Formula & Symmetry & System & Functional & Remark & Result \\
\hline
Sc5PSe4 & I4/m & - & WC & - & density of states within about 0.2 eV of the Fermi level 0.512 states/eV per atom \\
ordered Sr0.5Ca0.5Bi2O4 & Cm & - & LDA & doubtful & hole mass (harmonic mean over directions) 1.899 m_e \\
SrNiH6 & R-3m & - & r2SCAN & doubtful: two programs disagree under PBEsol & reflectance at 589 nm 18.01 % \\
BaFePdAs2 & P3m1 & - & r2SCAN & - & density 6.45 g/cm³; energy above competing phases 137 meV/atom; cohesive energy 3.94 eV/atom; states at Fermi level 0.37 per eV per atom \\
Zr5Ru19P12 & P-62m & - & PBEsol & - & formation energy -0.88 eV/atom \\
V4Cr3Fe & P4/mmm & - & r2SCAN & - & mean Bader basin volume (V) 11.2 Å³; mean Bader basin volume (Cr) 13.6 Å³; mean Bader basin volume (Fe) 15.3 Å³ \\
TiAl3-type Pd3Tl & I4/mmm & - & r2SCAN & - & electrons per atom (filled shells, Pd 4d) 9.4; band centre from the Fermi level (filled shells, Pd 4d) -2.43 eV; electrons per atom (filled shells, Tl 6s) 1.3; band centre from the Fermi level (filled shells, Tl 6s) -7.22 eV; electrons per atom (filled shells, Tl 6p) 1.9; band centre from the Fermi level (filled shells, Tl 6p) -3.45 eV \\
hexagonal tungsten disilicide & P6222 & substitutional Al impurity at the Si site, in the growth that favours it most & r2SCAN with HSE06 band edges & Its formation energy is below zero at every Fermi level, so either the crystal takes up this defect in bulk, or a competing phase that would limit it isn't listed & formation energy with Fermi level in mid gap -0.62 eV \\
ZrPtZn2 & Cmcm & - & r2SCAN & - & resistivity times mean free path along worst axis 15.4 ×10⁻¹⁶ Ω m² \\
MnZr2TaO8 & C2/m & - & r2SCAN+U & - & rms displacement at 298 K (Ta, a) 0.064 Å; rms displacement at 298 K (Ta, b) 0.059 Å; rms displacement at 298 K (Ta, c) 0.064 Å; rms displacement at 298 K (O, a) 0.082 Å; rms displacement at 298 K (O, b) 0.082 Å; rms displacement at 298 K (O, c) 0.075 Å \\
Nb2WMo2 & Cmcm & - & r2SCAN & - & width of hyperbolic range 0.00 eV; mean interband ε2 from 800 to 2500 nm 39 \\
Ta2Rh5Al & Pbam & - & r2SCAN & - & calculated band gap with spin-orbit coupling 0.00 eV \\
TiIr2 & Immm & (011) facet & r2SCAN & - & surface energy 2.07 J/m2 \\
LuPu2O6 & Immm & - & r2SCAN+U & - & plasma frequency 0.72 eV; rms Fermi velocity 1.61 ×10⁵ m/s; resistivity times mean free path 169 ×10⁻¹⁶ Ω m²; lowest plasma frequency 0.37 eV; highest plasma frequency 1.05 eV; resistivity times mean free path along best axis 86.5 ×10⁻¹⁶ Ω m² \\
Y3CuGeS7 & P63 & - & r2SCAN & - & highest polar longitudinal frequency 436 cm-1 \\
Ca3CeTh2P6 & C2/m & - & r2SCAN+rVV10 & - & distance to the next valence band 0.00 eV \\
Mo5Ge3 & I4/mcm & +1.5% uniaxial strain along [001], other dimensions held & r2SCAN & - & density of states within about 0.4 eV of the Fermi level 0.658 states/eV per atom; energy relative to the unstrained cell 3.797 meV/atom; uniaxial stress, positive in tension 5.219 GPa \\
Mo2FeNi & P4/mmm & - & r2SCAN & - & nearest neighbours (Fe–Ni) 2.65 Å; nearest neighbours (Mo–Mo) 2.65 Å \\
YAg3Si2O7 & P63/m & - & r2SCAN & - & density 5.36 g/cm³; energy above competing phases 24 meV/atom; cohesive energy 5.44 eV/atom \\
molybdenum ditelluride & P-6m2 & - & r2SCAN+SOC & The undoped crystal's own electrons and holes change the coefficient by 10 μV/K or more up to 10¹⁹ per cm³ at 900 K, and the second set's often at heavier doping and lower temperature too. Those values hang on the gap, and on giving electrons and holes the same relaxation time. r2SCAN usually makes a gap too narrow. HSE06 gives these bands a gap of 1.17 eV & undoped conductivity over relaxation time (a, 600 K) 0.0021 ×10¹⁸ per Ω m s; undoped conductivity over relaxation time (a, 900 K) 0.077 ×10¹⁸ per Ω m s \\
Zr3CoN & Cmcm & - & r2SCAN & - & field gradient Vzz (Co) -6.31 ×10²¹ V/m²; field gradient's asymmetry (Co) 0.99; quadrupole coupling size (Co) 64.1 MHz; highest NQR line (Co) 12.3 MHz; field gradient Vzz (N) -0.50 ×10²¹ V/m²; field gradient's asymmetry (N) 0.20 \\
KPuGeSe4 & P21 & - & r2SCAN+rVV10 & - & energy above hull 0.0 meV/atom; cohesive energy 4.00 eV/atom; density 5.55 g/cm³; formation energy with spin-orbit coupling -1.200 eV/atom \\
Ag2HfTe3 & P21/m & - & r2SCAN+rVV10 & - & elastic constant (C44) 18.6 GPa; elastic constant (C55) 13.6 GPa; elastic constant (C66) 12.3 GPa; elastic constant (C15) 4.1 GPa; elastic constant (C25) 7.8 GPa; elastic constant (C35) 10.4 GPa \\
half-Heusler TaFeSb & - & - & r2SCAN & - & rms displacement along one axis at 298 K (Ta) 0.055 Å; rms displacement along one axis at 298 K (Fe) 0.056 Å; rms displacement along one axis at 298 K (Sb) 0.057 Å \\